DFT (r2SCAN) predicts that V6CoSi (space group Pm-3) has a M$_{tot}$ of 0.00 μB per formula unit.